We ran r2SCAN on MgBa₂Si in Amm2 (on the lattice of Ba2AlSi) and found that its average nearest-neighbor distance is 3.057 Å and its avg. NN distance at the Mg site (2 neighbors) is 2.628 Å. We ran r2SCAN on the Zn₄CdSe₄Te(100) surface in I4̄m2 (8.2 Å film) and found that its average nearest-neighbor distance is 2.454 Å, its film thickness (nucleus to nucleus) is 6.854 Å and its shortest nearest-neighbor distance is 2.393 Å. We ran r2SCAN+rVV10 on PbHfS₃Te in P3m1 (on the lattice of HfSnS3Te) and found that its average nearest-neighbor distance is 2.697 Å and its avg. NN distance at the Pb site (3 neighbors) is 2.652 Å. When a (101̄0) thin film of YBa₂S₃ (about 14 Å thick (on the ordered crystal's own axes), with Ca for the outermost Ba) is calculated with PBEsol, the average nearest-neighbor distance is 2.816 Å, the height difference Δz between the highest and lowest atoms is 12.71 Å and the distance from a substituted site to the nearest host atom in the film is 2.739 Å. We ran HSE06 on the ZnLiNaSe₂(001) surface in C2/m (7.9 Å film) and found that its average nearest-neighbor distance is 2.560 Å, its film thickness (nucleus to nucleus) is 5.565 Å and its shortest nearest-neighbor distance is 2.451 Å. We ran r2SCAN on Si-III (+1.5% biaxial strain in the (110) plane, other dimensions held) and found that its average nearest-neighbor distance is 2.325 Å, its shortest Si–neighbor distance in the first coordination shell is 2.324 Å and its maximum first-shell bond length around silicon is 2.425 Å. We ran r2SCAN on Au₃Na₂KSbP in R3m (+1.6% biaxial strain in the (0001) plane, other dimensions held) and found that its average nearest-neighbor distance is 2.762 Å, its shortest Sb–neighbor distance in the first coordination shell is 2.710 Å and its maximum first-shell bond length around antimony is 2.710 Å. We ran r2SCAN on Pt₆Y₂B in Fm3̄m (on the lattice of Y2Ni6B) and found that its average nearest-neighbor distance is 2.173 Å and its avg. 1NN shell distance (Pt site) is 2.008 Å. When Si₂Te₃ in P3̄1m (+0.75% shear strain between [1-100] and [11-20]) is calculated with r2SCAN+rVV10, the average nearest-neighbor distance is 2.534 Å, the shortest Si–neighbor distance in the first coordination shell is 2.286 Å and the maximum first-shell bond length around silicon is 2.854 Å. When Pd₅P in C2/m (on the lattice of Pd5As) is calculated with PBEsol, the average nearest-neighbor distance is 2.414 Å and the avg. NN distance at the P site (8 neighbors) is 2.467 Å. We ran r2SCAN on the La₃NPSb(001) surface in P2₁/m (9.2 Å film) and found that its average nearest-neighbor distance is 2.629 Å, its film thickness (nucleus to nucleus) is 6.484 Å and its shortest nearest-neighbor distance is 2.168 Å. When SrNb2Cu2 in I4/mmm (on the lattice of SrNb2Ir2) is calculated with r2SCAN, the average nearest-neighbor distance is 2.705 Å and the avg. NN distance at the Cu site (5 neighbors) is 2.612 Å. We ran r2SCAN on the IrCr(112̄0) surface in P6̄m2 (4.0 Å film) (remark: doubtful: the cells may be in different spin or electronic states, so their differences needn't come from the stated change) and found that its average nearest-neighbor distance is 2.627 Å, its film thickness (nucleus to nucleus) is 3.381 Å and its shortest nearest-neighbor distance is 2.574 Å. We ran r2SCAN on hexagonal Ga₂S₃ (remark: doubtful: two programs disagree under PBEsol) and found that its average nearest-neighbor distance is 2.247 Å and its shortest Ga–neighbor distance in the first coordination shell is 2.202 Å. We ran HSE06 on AlInSb₂ in P4̄m2 (+1.6% biaxial strain in the (001) plane, other dimensions held) and found that its average nearest-neighbor distance is 2.765 Å, its shortest Al–neighbor distance in the first coordination shell is 2.721 Å and its maximum first-shell bond length around aluminum is 2.731 Å. When PtCo3B2 in Fmm2 (on the lattice of NiCo3B2) is calculated with r2SCAN, the average nearest-neighbor distance is 2.088 Å and the avg. NN distance at the Pt site (15 neighbors) is 2.461 Å. When V₂OH₂F₂ in C2/c (+2.4% shear strain between [010] and [001]) is calculated with HSE06, the average nearest-neighbor distance is 1.847 Å, the shortest O–neighbor distance in the first coordination shell is 1.757 Å and the maximum first-shell bond length around oxygen is 1.758 Å. When 4H-SiC in P63mc (+2.4% uniaxial strain along [11-20], other dimensions held) is calculated with r2SCAN, the average nearest-neighbor distance is 1.892 Å, the shortest Si–neighbor distance in the first coordination shell is 1.891 Å and the maximum first-shell bond length around silicon is 1.909 Å. We ran r2SCAN on LuTaO4 in C2/c (on the lattice of LaTaO4) and found that its average nearest-neighbor distance is 1.988 Å and its avg. NN distance at the Lu site (8 neighbors) is 2.476 Å. We ran PBEsol on the Pt₃S₂Se₂Te₂(110) surface in C2/m (11.0 Å film) and found that its average nearest-neighbor distance is 2.417 Å, its film thickness (nucleus to nucleus) is 9.565 Å and its shortest nearest-neighbor distance is 2.268 Å. We ran r2SCAN on the Ru₅Y₆Mg(001) surface in Immm (14.4 Å film) and found that its average nearest-neighbor distance is 2.890 Å, its film thickness (nucleus to nucleus) is 12.41 Å and its shortest nearest-neighbor distance is 2.784 Å. When B20 NiSi (+2.4% uniaxial strain along [001], other dimensions held) is calculated with r2SCAN, the average nearest-neighbor distance is 2.351 Å, the shortest Ni–neighbor distance in the first coordination shell is 2.351 Å and the maximum first-shell bond length around nickel is 2.459 Å. When a (010) film of TiIr (about 8 Å thick ({110} on the underlying tetragonal axes), with Pt for the outermost Ir) is calculated with PBEsol, the average nearest-neighbor distance is 2.646 Å, the height difference Δz between the highest and lowest atoms is 6.426 Å and the distance from a substituted site to the nearest host atom in the film is 2.595 Å. We ran PBEsol on the YSrSe₂F(100) surface in P4/nmm (4.1 Å film) and found that its average nearest-neighbor distance is 2.531 Å, its film thickness (nucleus to nucleus) is 3.069 Å and its shortest nearest-neighbor distance is 2.377 Å.